Simulation summary

When rhombohedral InBi3Se6 (No. 160) is calculated with GFN1-xTB (tight binding), the unit-cell volume (hexagonal axes, 30 atoms) is 770.0 Å³.
We ran r2SCAN+rVV10 on monoclinic AuRb6Br5 (No. 12) and found that its unit-cell volume is 963.8 Å³ and its number of formula units Z is 2.
When triclinic Sr2Te3 (No. 2) is calculated with HISS, the unit-cell volume (5 atoms) is 188.6 Å³.
We ran DFT (PBEsol) on rhombohedral Cd3MgS2Se2 (No. 166) and found that its unit-cell volume (hexagonal axes) is 490.4 Å³ and its number of atoms in the cell is 24.
We ran PW91 on InGaAlP3 (Imm2) and found that its unit-cell volume is 271.9 Å³ and its number of atoms in the cell is 12.
We ran DFT (PBE) on trigonal CaI2 (No. 164) and found that its unit-cell volume is 140.6 Å³ and its number of formula units Z is 1.
When W2Si (I4/mcm) is calculated with SevenNet-l3i5 (machine-learned potential), the unit-cell volume is 176.4 Å³ and the number of formula units Z is 4.
When cubic Pt7Tm (No. 225) is calculated with DFT (r2SCAN), the unit-cell volume is 512.3 Å³ and the number of formula units Z is 4.
We ran DFT (r2SCAN) on cubic NbLaBa2O6 (No. 225) and found that its unit-cell volume (Z = 4) is 659.4 Å³.
We ran DFT (r2SCAN) on monoclinic Zn2Sb2O7 (No. 12) and found that its unit-cell volume is 313.6 Å³ and its number of formula units Z is 2.
When hexagonal Cd2Gd (No. 191) is calculated with DFT (r2SCAN), the unit-cell volume is 73.86 Å³ and the number of atoms in the cell is 3.
When LaEuMn2O6 (P4/mmm) is calculated with PET-OMat-S (machine-learned potential), the unit-cell volume (Z = 1) is 119.5 Å³ and the volume per atom is 11.95 Å³.
We ran Tersoff (force field) on SiO2 (P1) and found that its unit-cell volume is 223.8 Å³, its number of atoms in the cell is 12 and its volume per atom is 18.65 Å³.
When triclinic Al5Zn2Ti (No. 2) is calculated with DFT (r2SCAN), the unit-cell volume is 126.8 Å³ and the number of atoms in the cell is 8.
When tetragonal Ir2RuW (No. 139) is calculated with DFT (r2SCAN), the unit-cell volume (Z = 2) is 114.8 Å³ and the volume per atom is 14.35 Å³.
We ran DFT (PBE) on hcp Co (No. 194) and found that its unit-cell volume is 21.77 Å³ and its number of atoms in the cell is 2.
We ran r2SCAN+rVV10 on rhombohedral SbO2 (No. 155) and found that its unit-cell volume (hexagonal axes) is 874.4 Å³, its number of atoms in the cell is 63 and its volume per atom is 13.88 Å³.
We ran DFT (PBE) on YHf2Nb (Pmm2) and found that its unit-cell volume (Z = 1) is 92.56 Å³.
We ran optB86b-vdW on cubic AuCa2Sb (No. 225) and found that its unit-cell volume is 412.3 Å³ and its number of atoms in the cell is 16.
We ran SevenNet-0 (machine-learned potential) on rhombohedral SnRbBr3 (No. 166) and found that its unit-cell volume (hexagonal axes, 15 atoms) is 602.4 Å³.
We ran DFT (PBEsol) on monoclinic Ti2N2Se (No. 12) and found that its unit-cell volume is 125.6 Å³ and its number of formula units Z is 2.
We ran DFT (r2SCAN) on monoclinic NaLiN6 (No. 12) and found that its unit-cell volume is 198.1 Å³, its number of atoms in the cell is 16 and its volume per atom is 12.38 Å³.
We ran PET-OMat-S (machine-learned potential) on orthorhombic VSi2 (No. 62) and found that its unit-cell volume (12 atoms) is 163.6 Å³.
We ran DFT (r2SCAN) on MgHfAs (Fmmm) and found that its unit-cell volume is 481.1 Å³, its number of formula units Z is 8 and its volume per atom is 20.04 Å³.